DFT results

According to DFT (r2SCAN), ZrFeIrAl [F-43m, no. 216] (at 600 K) has a frequency at 50% cumulative lattice thermal conductivity for 100 nm grains of 97 cm-1 and a frequency at 90% cumulative lattice thermal conductivity for 100 nm grains of 249 cm-1.
At the DFT (r2SCAN) level, zircon-type thorium germanate (at 300 K) shows a frequency at 50% cumulative lattice thermal conductivity for 100 nm grains of 75 cm-1 and a frequency at 90% cumulative lattice thermal conductivity for 100 nm grains of 252 cm-1.
At the DFT (r2SCAN) level, OII-hafnia (at 600 K) shows a frequency at 50% cumulative lattice thermal conductivity for 100 nm grains of 115 cm-1 and a frequency at 90% cumulative lattice thermal conductivity for 100 nm grains of 489 cm-1.
At the r²SCAN+U level, SrCrP2O7 [P21/c] (at 300 K) shows a frequency at 50% cumulative lattice thermal conductivity for 100 nm grains of 62 cm-1 and a frequency at 90% cumulative lattice thermal conductivity for 100 nm grains of 211 cm-1.
According to DFT (r2SCAN), Sr2PtTiO6 [P21/c, no. 14] (at 600 K) has a frequency at 50% cumulative lattice thermal conductivity for 100 nm grains of 84 cm-1 and a frequency at 90% cumulative lattice thermal conductivity for 100 nm grains of 321 cm-1.
According to r²SCAN+U, MnCO3 (manganese carbonate) [P2/c, no. 13] (at 600 K) has a frequency at 50% cumulative lattice thermal conductivity for 100 nm grains of 83 cm-1 and a frequency at 90% cumulative lattice thermal conductivity for 100 nm grains of 268 cm-1.
According to r²SCAN+U, MgCoCr4O8 [F-43m] (at 600 K) has a frequency at 50% cumulative lattice thermal conductivity for 100 nm grains of 113 cm-1 and a frequency at 90% cumulative lattice thermal conductivity for 100 nm grains of 272 cm-1.
At the r²SCAN+rVV10 level, BaLaAgTe2Se [Cmcm, no. 63] (at 300 K) shows a frequency at 50% cumulative lattice thermal conductivity for 100 nm grains of 38 cm-1 and a frequency at 90% cumulative lattice thermal conductivity for 100 nm grains of 92 cm-1.
At the DFT (r2SCAN) level, UO3 (uranium(VI) oxide) [P212121, no. 19] (at 600 K) shows a frequency at 50% cumulative lattice thermal conductivity for 100 nm grains of 60 cm-1 and a frequency at 90% cumulative lattice thermal conductivity for 100 nm grains of 654 cm-1.
At the DFT (r2SCAN) level, GaSbO4 [I41md] (at 300 K) shows a frequency at 50% cumulative lattice thermal conductivity for 100 nm grains of 128 cm-1 and a frequency at 90% cumulative lattice thermal conductivity for 100 nm grains of 268 cm-1.
At the DFT (r2SCAN) level, Sr2LaSbO6 [R-3, no. 148] (at 300 K) shows a frequency at 50% cumulative lattice thermal conductivity for 100 nm grains of 96 cm-1 and a frequency at 90% cumulative lattice thermal conductivity for 100 nm grains of 369 cm-1.
According to r²SCAN+U, GaZrMoO6 [P42nm, no. 102] (at 300 K) has a frequency at 50% cumulative lattice thermal conductivity for 100 nm grains of 107 cm-1 and a frequency at 90% cumulative lattice thermal conductivity for 100 nm grains of 245 cm-1.
According to DFT (r2SCAN), Ba3YRhO6 [R-3c] (at 300 K) has a frequency at 50% cumulative lattice thermal conductivity for 100 nm grains of 76 cm-1 and a frequency at 90% cumulative lattice thermal conductivity for 100 nm grains of 234 cm-1.
According to DFT (r2SCAN), HfFeRhAl [F-43m] (at 600 K) has a frequency at 50% cumulative lattice thermal conductivity for 100 nm grains of 86 cm-1 and a frequency at 90% cumulative lattice thermal conductivity for 100 nm grains of 148 cm-1.
At the DFT (r2SCAN) level, NaNbS2 [P63/mmc] (at 300 K) shows a frequency at 50% cumulative lattice thermal conductivity for 100 nm grains of 119 cm-1 and a frequency at 90% cumulative lattice thermal conductivity for 100 nm grains of 185 cm-1.
At the DFT (r2SCAN) level, K2PdF6 (potassium hexafluoropalladate(IV)) [P-3m1, no. 164] (at 300 K) shows a frequency at 50% cumulative lattice thermal conductivity for 100 nm grains of 58 cm-1 and a frequency at 90% cumulative lattice thermal conductivity for 100 nm grains of 236 cm-1.
At the r²SCAN+U level, Mg3Mn2O8 [Cmce, no. 64] (at 300 K) shows a frequency at 50% cumulative lattice thermal conductivity for 100 nm grains of 102 cm-1 and a frequency at 90% cumulative lattice thermal conductivity for 100 nm grains of 253 cm-1.
According to r²SCAN+U, NiTi2O5 [C2/c, no. 15] (at 600 K) has a frequency at 50% cumulative lattice thermal conductivity for 100 nm grains of 101 cm-1 and a frequency at 90% cumulative lattice thermal conductivity for 100 nm grains of 311 cm-1.
At the DFT (r2SCAN) level, LiF (lithium fluoride) (at 300 K) shows a frequency at 50% cumulative lattice thermal conductivity for 100 nm grains of 202 cm-1 and a frequency at 90% cumulative lattice thermal conductivity for 100 nm grains of 309 cm-1.
At the DFT (r2SCAN) level, CaScS2F [P4/nmm, no. 129] (at 300 K) shows a frequency at 50% cumulative lattice thermal conductivity for 100 nm grains of 118 cm-1 and a frequency at 90% cumulative lattice thermal conductivity for 100 nm grains of 244 cm-1.
At the DFT (r2SCAN) level, Zn3BeS4 [P-43m, no. 215] (at 300 K) shows a frequency at 50% cumulative lattice thermal conductivity for 100 nm grains of 79 cm-1 and a frequency at 90% cumulative lattice thermal conductivity for 100 nm grains of 129 cm-1.
According to DFT (r2SCAN), beta-boron suboxide (at 600 K) has a frequency at 50% cumulative lattice thermal conductivity for 100 nm grains of 255 cm-1 and a frequency at 90% cumulative lattice thermal conductivity for 100 nm grains of 573 cm-1.
According to DFT (r2SCAN), K2SrP4O12 [I-4, no. 82] (at 600 K) has a frequency at 50% cumulative lattice thermal conductivity for 100 nm grains of 47 cm-1 and a frequency at 90% cumulative lattice thermal conductivity for 100 nm grains of 518 cm-1.
According to DFT (r2SCAN), Gd3AlVS7 [P63] (at 300 K) has a frequency at 50% cumulative lattice thermal conductivity for 100 nm grains of 45 cm-1 and a frequency at 90% cumulative lattice thermal conductivity for 100 nm grains of 153 cm-1.